DFT results

Q: What does DFT (r2SCAN) give for La₃Ni₃Zn (Cmcm)?
A: The unit cell volume is 588.6 Å³, the number of formula units Z is 4 and the volume per atom is 21.02 Å³.

Task: estimate the DFT (r2SCAN) result for MnCuAu2 (Fm-3m).
Answer: unit cell volume (Z = 4) 247.8 Å³

Q: What does DFT (r2SCAN) give for VPt (Cmmm)?
A: The unit cell volume is 113.1 Å³, the number of formula units Z is 4 and the volume per atom is 14.14 Å³.

Task: estimate the DFT (r2SCAN) result for gold(I) iodide (AuI) (P3₂21).
Answer: unit cell volume 218.9 Å³ and number of formula units Z 3

Task: estimate the DFT (r2SCAN) result for Cd2Ir2AlSn3 (Cm).
Answer: unit cell volume 321.0 Å³ and number of atoms in the cell 16

Task: estimate the LAK result for beta-silicon carbide.
Answer: unit cell volume (Z = 4) 83.28 Å³

Task: estimate the LAK result for rock salt barium selenide.
Answer: unit cell volume (8 atoms) 302.6 Å³

Task: estimate the DFT (r2SCAN) result for Sc2VO5 (P1).
Answer: unit cell volume (Z = 5) 440.0 Å³ and volume per atom 11.00 Å³

Q: What does DFT (r2SCAN) give for CdP2O6 (I-4)?
A: The unit cell volume (36 atoms) is 527.0 Å³ and the volume per atom is 14.64 Å³.

Task: estimate the DFT (r2SCAN) result for SrZn2P2 (I4/mmm).
Answer: unit cell volume 200.3 Å³ and number of atoms in the cell 10

Task: estimate the PET-OMat-S (machine-learned potential) result for zinc blende aluminum phosphide (F4̄3m).
Answer: unit cell volume (8 atoms) 167.1 Å³

Task: estimate the hybrid DFT (HSE06) result for ordered In₀.₈₇₅Al₀.₁₂₅P (F4̄3m).
Answer: unit cell volume 1597 Å³ and number of atoms in the cell 64

Task: estimate the hybrid DFT (HSE06) result for Mn11ScGe11BO36 (P1).
Answer: unit cell volume (Z = 1) 703.8 Å³

Q: What does DFT (r2SCAN) give for Pd₂CuIn (P4/mmm)?
A: The unit cell volume (Z = 1) is 61.26 Å³.

Task: estimate the DFT (r2SCAN) result for Ba₄In₂O (P2₁/m).
Answer: unit cell volume 573.3 Å³ and number of formula units Z 2

Q: What does SevenNet-0 (machine-learned potential) give for Mn₈CoNi₃Al₄ (P4̄3m)?
A: The unit cell volume is 192.4 Å³, the number of formula units Z is 1 and the volume per atom is 12.03 Å³.